- IMgScTe2 [I-4m2]: GGA-PBE unit cell volume (10 atoms) 355.4 Å³